Calculated properties

Calculations on the B1 PbS (1 1 0) surface (8.5-Å-thick slab) with PBE yield a mean nearest-neighbor separation of 2.756 angstrom, a film thickness t from the outermost nuclear positions of 6.443 angstrom and a minimum nearest-neighbour distance of 2.752 angstrom. Calculations on CrB-type NiB (biaxially strained by +3% in the (001) plane, cell otherwise fixed) with PBEsol yield a mean nearest-neighbor separation of 1.976 angstrom, a shortest center-to-vertex distance in the Ni coordination polyhedron of 2.155 angstrom and a d_max from Ni to its first coordination shell of 2.191 angstrom. With PBEsol, we obtain for rhombohedral Al4C3 in R-3m (biaxially strained by -2.4% in the (0001) plane, cell otherwise fixed) a mean nearest-neighbor separation of 1.942 angstrom, a shortest center-to-vertex distance in the Al coordination polyhedron of 1.910 angstrom and a d_max from Al to its first coordination shell of 2.176 angstrom. With PBEsol, we obtain for AgNO3 in R-3c (constrained to the NaNO3 lattice) a mean nearest-neighbor separation of 1.492 angstrom and a mean bond length between the Ag site and its 6 nearest neighbours of 2.391 angstrom. Calculations on the (11-20) surface of MnMoN2 in P63/mmc (4.2 Å film) with LDA yield a mean nearest-neighbor separation of 1.927 angstrom, a film thickness t from the outermost nuclear positions of 2.605 angstrom and a minimum nearest-neighbour distance of 1.876 angstrom. Calculations on ordered Sc0.5In0.5N in P-4m2 (biaxially strained by +2% in the (001) plane, cell otherwise fixed) with PBEsol yield a mean nearest-neighbor separation of 2.135 angstrom, a shortest center-to-vertex distance in the In coordination polyhedron of 2.192 angstrom and a d_max from In to its first coordination shell of 2.192 angstrom. Calculations on AgNi in P-3m1 (constrained to the RuNi lattice) with PBEsol yield a mean nearest-neighbor separation of 2.413 angstrom and a mean bond length between the Ag site and its 12 nearest neighbours of 2.635 angstrom. Calculations on MoN in P63/mmc (biaxially strained by +1.6% in the (0001) plane, cell otherwise fixed) with PBEsol yield a mean nearest-neighbor separation of 2.166 angstrom, a shortest center-to-vertex distance in the N coordination polyhedron of 2.151 angstrom and a d_max from N to its first coordination shell of 2.210 angstrom. With PBEsol, we obtain for ZrNbCN in P3m1 (constrained to the VNbCN lattice) a mean nearest-neighbor separation of 2.113 angstrom and a mean bond length between the Zr site and its 6 nearest neighbours of 2.162 angstrom. Calculations on a sheet of GaTaTe4 in P2/m (1 layer) with PBE+D3(BJ) yield a mean nearest-neighbor separation of 2.795 angstrom, a thickness excluding van der Waals radii of 3.507 angstrom, an a of 3.418 angstrom and a unit-cell edge length b of 7.293 angstrom. Calculations on LiI in P63mc (applied [11-20]–[0001] shear of +1.5%) with r2SCAN (remark: doubtful) yield a mean nearest-neighbor separation of 2.762 angstrom and a shortest center-to-vertex distance in the I coordination polyhedron of 2.762 angstrom. With PBEsol, we obtain for ScAlN2 in R3m (+1% uniaxial strain along [1-100], other dimensions held) a mean nearest-neighbor separation of 1.952 angstrom, a shortest center-to-vertex distance in the Al coordination polyhedron of 1.899 angstrom and a d_max from Al to its first coordination shell of 1.982 angstrom. With PBEsol, we obtain for B1 SrSe (applied [001]–[110] shear of +6.75%) a mean nearest-neighbor separation of 3.099 angstrom, a shortest center-to-vertex distance in the Sr coordination polyhedron of 3.099 angstrom and a d_max from Sr to its first coordination shell of 3.099 angstrom. With PBEsol, we obtain for ZnO in F-43m (+2.4% uniaxial strain along [110], other dimensions held) a mean nearest-neighbor separation of 1.985 angstrom, a shortest center-to-vertex distance in the O coordination polyhedron of 1.985 angstrom and a d_max from O to its first coordination shell of 1.988 angstrom. With PBEsol, we obtain for InGaN2 in R-3m (+3% uniaxial strain along [0001], other dimensions held) a mean nearest-neighbor separation of 2.208 angstrom, a shortest center-to-vertex distance in the In coordination polyhedron of 2.318 angstrom and a d_max from In to its first coordination shell of 2.318 angstrom. With PBE, we obtain for a 2D sheet of ZnCu2O3 a mean nearest-neighbor separation of 1.961 angstrom, a thickness excluding van der Waals radii of 0.396 angstrom, an a of 5.554 angstrom, a unit-cell edge length b of 16.61 angstrom and a mean bond length between the Cu site and its 4 nearest neighbours of 1.954 angstrom. With r2SCAN, we obtain for AgCo2Ge in Fm-3m (constrained to the LiCo2Ge lattice) a mean nearest-neighbor separation of 2.400 angstrom and a mean bond length between the Ag site and its 8 nearest neighbours of 2.400 angstrom. With PBEsol, we obtain for AlB2-type YB2 in P6/mmm (+1.5% biaxial strain in the (10-10) plane, other dimensions held) a mean nearest-neighbor separation of 2.159 angstrom, a shortest center-to-vertex distance in the B coordination polyhedron of 1.882 angstrom and a d_max from B to its first coordination shell of 1.916 angstrom. Calculations on the (001) surface of Co in Fd-3m (7.5 Å film) with PBEsol yield a mean nearest-neighbor separation of 2.303 angstrom, a film thickness t from the outermost nuclear positions of 6.354 angstrom and a minimum nearest-neighbour distance of 2.143 angstrom. Calculations on the (11-20) surface of Hf2CN in R-3m (6.4 Å film) with r2SCAN yield a mean nearest-neighbor separation of 2.135 angstrom, a film thickness t from the outermost nuclear positions of 4.984 angstrom and a minimum nearest-neighbour distance of 2.091 angstrom. With PBEsol, we obtain for ScYAl2N4 in R3m (constrained to the ScInAl2N4 lattice) a mean nearest-neighbor separation of 2.134 angstrom and a mean bond length between the Y site and its 6 nearest neighbours of 2.297 angstrom. Calculations on Au2InSn in P-6m2 with PBEsol (remark: doubtful) yield a mean nearest-neighbor separation of 2.806 angstrom and a c-axis length of 5.580 angstrom. With PBEsol, we obtain for RuOS in Pmn21 (biaxially strained by +1.6% in the (001) plane, cell otherwise fixed) a mean nearest-neighbor separation of 1.888 angstrom, a shortest center-to-vertex distance in the Ru coordination polyhedron of 2.184 angstrom and a d_max from Ru to its first coordination shell of 2.297 angstrom. With r2SCAN, we obtain for elpasolite Cs2AgSbCl6 (biaxially strained by +3.6% in the (111) plane, cell otherwise fixed) a mean nearest-neighbor separation of 2.922 angstrom, a shortest center-to-vertex distance in the Ag coordination polyhedron of 2.794 angstrom and a d_max from Ag to its first coordination shell of 2.794 angstrom.